Compound  Space group  Functional  Result
Y3Pd2Cu4  C2/m  r2SCAN  unscreened Drude plasma energy 4.61 eV; smallest principal Drude plasma energy ħω_p 3.80 eV; first (lowest) plasmon energy 11.72 eV; localized surface plasmon resonance quality factor −ε1/ε2 at 633 nm 0.58; solar absorptance of an opaque sample 36 %; luminous transmittance of a 10 nm thick film 36 %
PdInBi3  C2/m  r²SCAN+rVV10  unscreened Drude plasma energy 4.29 eV; smallest principal Drude plasma energy ħω_p 3.56 eV; first (lowest) plasmon energy 11.53 eV; localized surface plasmon resonance quality factor −ε1/ε2 at 633 nm 0.40; solar absorptance of an opaque sample 30 %; luminous transmittance of a 10 nm thick film 14 %
MgTaCo2  P4/mmm, No. 123  r2SCAN  unscreened Drude plasma energy 3.47 eV; smallest principal Drude plasma energy ħω_p 1.96 eV; first (lowest) plasmon energy 17.43 eV; solar absorptance of an opaque sample 49 %; luminous transmittance of a 10 nm thick film 21 %; width of the energy range where the principal components of Re ε differ in sign 0.09 eV
Th2GeSe  R-3m  r²SCAN+rVV10  unscreened Drude plasma energy 4.70 eV; smallest principal Drude plasma energy ħω_p 4.51 eV; first (lowest) plasmon energy 13.71 eV; solar absorptance of an opaque sample 52 %; luminous transmittance of a 10 nm thick film 46 %; width of the energy range where the principal components of Re ε differ in sign 0.00 eV
Ca2AgBi  P4/mmm, No. 123  r²SCAN+rVV10  unscreened Drude plasma energy 3.29 eV; smallest principal Drude plasma energy ħω_p 2.61 eV; first (lowest) plasmon energy 11.03 eV; localized surface plasmon resonance quality factor −ε1/ε2 at 633 nm 0.13; solar absorptance of an opaque sample 47 %; luminous transmittance of a 10 nm thick film 36 %
CrMnPd4Ga2  P4/mmm, No. 123  r2SCAN  unscreened Drude plasma energy 4.28 eV; smallest principal Drude plasma energy ħω_p 4.10 eV; first (lowest) plasmon energy 11.88 eV; localized surface plasmon resonance quality factor −ε1/ε2 at 633 nm 0.01; solar absorptance of an opaque sample 42 %; luminous transmittance of a 10 nm thick film 22 %
Ta4NbGe3  I4/mcm, No. 140  r2SCAN  unscreened Drude plasma energy 2.59 eV; smallest principal Drude plasma energy ħω_p 2.34 eV; first (lowest) plasmon energy 20.84 eV; solar absorptance of an opaque sample 44 %; luminous transmittance of a 10 nm thick film 20 %; width of the energy range where the principal components of Re ε differ in sign 0.00 eV
La8Ag2Au  C2/m  r2SCAN  unscreened Drude plasma energy 2.36 eV; smallest principal Drude plasma energy ħω_p 2.06 eV; first (lowest) plasmon energy 11.07 eV; localized surface plasmon resonance quality factor −ε1/ε2 at 633 nm 0.62; solar absorptance of an opaque sample 33 %; luminous transmittance of a 10 nm thick film 24 %
BaNiSn2  R-3m, No. 166  r2SCAN  unscreened Drude plasma energy 3.99 eV; smallest principal Drude plasma energy ħω_p 2.79 eV; first (lowest) plasmon energy 11.39 eV; solar absorptance of an opaque sample 54 %; luminous transmittance of a 10 nm thick film 40 %; width of the energy range where the principal components of Re ε differ in sign 0.00 eV
Sc5Au4In  P4/mmm, No. 123  r2SCAN  unscreened Drude plasma energy 4.69 eV; smallest principal Drude plasma energy ħω_p 4.27 eV; first (lowest) plasmon energy 12.04 eV; localized surface plasmon resonance quality factor −ε1/ε2 at 633 nm 0.11; solar absorptance of an opaque sample 45 %; luminous transmittance of a 10 nm thick film 44 %
La2Ag2Sn3  Cmcm, No. 63  r2SCAN  unscreened Drude plasma energy 2.36 eV; smallest principal Drude plasma energy ħω_p 1.64 eV; first (lowest) plasmon energy 12.35 eV; solar absorptance of an opaque sample 48 %; luminous transmittance of a 10 nm thick film 22 %; width of the energy range where the principal components of Re ε differ in sign 0.00 eV
Y2PtAl6Ge4  R-3m, No. 166  r2SCAN  unscreened Drude plasma energy 3.83 eV; smallest principal Drude plasma energy ħω_p 1.84 eV; first (lowest) plasmon energy 16.04 eV; solar absorptance of an opaque sample 50 %; luminous transmittance of a 10 nm thick film 22 %; width of the energy range where the principal components of Re ε differ in sign 0.09 eV
Zr3Ir2Cu  Cmmm, No. 65  r2SCAN  unscreened Drude plasma energy 4.56 eV; smallest principal Drude plasma energy ħω_p 4.30 eV; first (lowest) plasmon energy 13.85 eV; localized surface plasmon resonance quality factor −ε1/ε2 at 633 nm 0.50; solar absorptance of an opaque sample 40 %; luminous transmittance of a 10 nm thick film 40 %
Pt5Ge2  P4/mmm, No. 123  r2SCAN  unscreened Drude plasma energy 2.44 eV; first (lowest) plasmon energy 22.43 eV; solar absorptance of an opaque sample 38 %; luminous transmittance of a 10 nm thick film 10 %; width of the energy range where the principal components of Re ε differ in sign 0.00 eV; mean interband ε″ (800–2500 nm) 26
Ti4Zn3  P6/mmm, No. 191  r2SCAN  unscreened Drude plasma energy 4.35 eV; smallest principal Drude plasma energy ħω_p 3.93 eV; first (lowest) plasmon energy 15.35 eV; localized surface plasmon resonance quality factor −ε1/ε2 at 633 nm 0.16; solar absorptance of an opaque sample 40 %; luminous transmittance of a 10 nm thick film 25 %
GdPdCd  P-62m, No. 189  r2SCAN  unscreened Drude plasma energy 3.47 eV; smallest principal Drude plasma energy ħω_p 3.07 eV; first (lowest) plasmon energy 11.35 eV; localized surface plasmon resonance quality factor −ε1/ε2 at 633 nm 0.31; solar absorptance of an opaque sample 40 %; luminous transmittance of a 10 nm thick film 34 %
Sc4Al3Si  Pmm2  r2SCAN  unscreened Drude plasma energy 3.19 eV; smallest principal Drude plasma energy ħω_p 2.47 eV; first (lowest) plasmon energy 14.41 eV; solar absorptance of an opaque sample 48 %; luminous transmittance of a 10 nm thick film 34 %; width of the energy range where the principal components of Re ε differ in sign 0.00 eV
ScHf3Al8  P3m1, No. 156  r2SCAN  unscreened Drude plasma energy 2.73 eV; smallest principal Drude plasma energy ħω_p 2.66 eV; first (lowest) plasmon energy 16.44 eV; solar absorptance of an opaque sample 41 %; luminous transmittance of a 10 nm thick film 16 %; width of the energy range where the principal components of Re ε differ in sign 0.00 eV
Y3C5  P4/mmm, No. 123  r2SCAN  unscreened Drude plasma energy 2.75 eV; smallest principal Drude plasma energy ħω_p 1.60 eV; first (lowest) plasmon energy 2.78 eV; transparency window width above the plasmon energy 0.00 eV; solar absorptance of an opaque sample 57 %; luminous transmittance of a 10 nm thick film 56 %
Au9In4  P-43m, No. 215  r2SCAN  unscreened Drude plasma energy 4.47 eV; first (lowest) plasmon energy 10.63 eV; localized surface plasmon resonance quality factor −ε1/ε2 at 633 nm 1.2; solar absorptance of an opaque sample 23 %; luminous transmittance of a 10 nm thick film 22 %; mean interband ε″ (800–2500 nm) 77
LaYAgZn  P4mm, No. 99  r2SCAN  unscreened Drude plasma energy 3.55 eV; smallest principal Drude plasma energy ħω_p 3.29 eV; first (lowest) plasmon energy 11.56 eV; localized surface plasmon resonance quality factor −ε1/ε2 at 633 nm 0.30; solar absorptance of an opaque sample 40 %; luminous transmittance of a 10 nm thick film 33 %
Hf2Zr3Zn  P4/mmm, No. 123  r2SCAN  unscreened Drude plasma energy 4.21 eV; smallest principal Drude plasma energy ħω_p 3.44 eV; first (lowest) plasmon energy 16.39 eV; localized surface plasmon resonance quality factor −ε1/ε2 at 633 nm 0.26; solar absorptance of an opaque sample 40 %; luminous transmittance of a 10 nm thick film 26 %
Ca2Rh5ZnB2  P4/mbm  r2SCAN  unscreened Drude plasma energy 4.17 eV; smallest principal Drude plasma energy ħω_p 3.05 eV; first (lowest) plasmon energy 13.10 eV; localized surface plasmon resonance quality factor −ε1/ε2 at 633 nm 0.11; solar absorptance of an opaque sample 43 %; luminous transmittance of a 10 nm thick film 32 %
CaRu2B2  C2/c, No. 15  r2SCAN  unscreened Drude plasma energy 2.39 eV; smallest principal Drude plasma energy ħω_p 2.07 eV; first (lowest) plasmon energy 13.50 eV; solar absorptance of an opaque sample 50 %; luminous transmittance of a 10 nm thick film 30 %; width of the energy range where the principal components of Re ε differ in sign 0.00 eV
Sc3Zn2In4  C2/m, No. 12  r2SCAN  unscreened Drude plasma energy 4.12 eV; smallest principal Drude plasma energy ħω_p 3.84 eV; first (lowest) plasmon energy 12.91 eV; solar absorptance of an opaque sample 45 %; luminous transmittance of a 10 nm thick film 24 %; width of the energy range where the principal components of Re ε differ in sign 0.00 eV
MgMoRh6  P4/mmm, No. 123  r2SCAN  unscreened Drude plasma energy 5.03 eV; smallest principal Drude plasma energy ħω_p 4.34 eV; first (lowest) plasmon energy 22.07 eV; localized surface plasmon resonance quality factor −ε1/ε2 at 633 nm 0.20; solar absorptance of an opaque sample 28 %; luminous transmittance of a 10 nm thick film 8 %
Ti2MnFe3  P63/mmc, No. 194  r2SCAN  unscreened Drude plasma energy 2.63 eV; first (lowest) plasmon energy 9.60 eV; localized surface plasmon resonance quality factor −ε1/ε2 at 633 nm 0.04; solar absorptance of an opaque sample 40 %; luminous transmittance of a 10 nm thick film 17 %; width of the energy range where the principal components of Re ε differ in sign 0.00 eV
BaPt2Au  R-3m, No. 166  r2SCAN  unscreened Drude plasma energy 6.11 eV; smallest principal Drude plasma energy ħω_p 2.19 eV; first (lowest) plasmon energy 10.02 eV; localized surface plasmon resonance quality factor −ε1/ε2 at 633 nm 0.35; solar absorptance of an opaque sample 42 %
Y4PS3  Cmmm  r2SCAN  unscreened Drude plasma energy 5.18 eV; smallest principal Drude plasma energy ħω_p 4.76 eV; first (lowest) plasmon energy 2.38 eV; transparency window width above the plasmon energy 0.19 eV; localized surface plasmon resonance quality factor −ε1/ε2 at 633 nm 2.8; solar absorptance of an opaque sample 33 %
YCBr  C2/m, No. 12  r²SCAN+rVV10  unscreened Drude plasma energy 3.77 eV; smallest principal Drude plasma energy ħω_p 0.34 eV; first (lowest) plasmon energy 2.45 eV; transparency window width above the plasmon energy 0.08 eV; solar absorptance of an opaque sample 54 %
La2Ni2SbP  P-6m2, No. 187  r2SCAN  unscreened Drude plasma energy 2.70 eV; smallest principal Drude plasma energy ħω_p 1.46 eV; first (lowest) plasmon energy 13.60 eV; solar absorptance of an opaque sample 55 %; luminous transmittance of a 10 nm thick film 33 %; width of the energy range where the principal components of Re ε differ in sign 0.00 eV
HfRu2Al10  Cmcm, No. 63  r2SCAN  unscreened Drude plasma energy 1.96 eV; smallest principal Drude plasma energy ħω_p 1.85 eV; first (lowest) plasmon energy 17.97 eV; solar absorptance of an opaque sample 43 %; luminous transmittance of a 10 nm thick film 18 %; width of the energy range where the principal components of Re ε differ in sign 0.00 eV